DFT results

* SrNi4As2 (Cmmm): r²SCAN NN Ni–As separation 2.29 angstrom, NN Sr–As separation 3.27 angstrom
* orthorhombic Mg₅HfPt₆ (Cmmm): r²SCAN NN Mg–Pt separation 2.72 angstrom, NN Hf–Pt separation 2.75 angstrom
* triclinic Sr₈CuW₃O₁₈ (P1̄): r²SCAN+U NN W–O separation 1.86 angstrom, NN Cu–O separation 1.96 angstrom, NN Sr–O separation 2.39 angstrom
* orthorhombic YSn₂Te₄ (Cmcm): r²SCAN+rVV10 NN Sn–Te separation 3.03 angstrom, NN Y–Te separation 3.04 angstrom
* tetragonal V₄W₃ (I4/mmm): r²SCAN nearest-neighbour V–V distance 2.63 angstrom, NN V–W separation 2.65 angstrom
* Fe2Ir3 (R-3m): r²SCAN NN Fe–Ir separation 2.61 angstrom
* orthorhombic MoN (Pnma): r²SCAN NN Mo–N separation 2.15 angstrom
* monoclinic Li₂HfSe₃ (C2/m): r²SCAN NN Hf–Se separation 2.67 angstrom, NN Li–Se separation 2.69 angstrom
* orthorhombic BaSrSi₄ (Pnma): r²SCAN nearest-neighbour Si–Si distance 2.39 angstrom, NN Sr–Si separation 3.30 angstrom, NN Ba–Si separation 3.34 angstrom
* monoclinic LiIn₂S₃I (Cm): r²SCAN+rVV10 NN Li–S separation 2.43 angstrom, NN In–S separation 2.44 angstrom, NN In–I separation 2.72 angstrom
* monoclinic Sr₂ErBiO₆ (P2₁/c): r²SCAN NN Bi–O separation 2.10 angstrom, NN Er–O separation 2.21 angstrom, NN Sr–O separation 2.52 angstrom
* rhombohedral Co₅RhO₈ (R3̄m): r²SCAN+U NN Co–O separation 1.92 angstrom, NN Rh–O separation 2.02 angstrom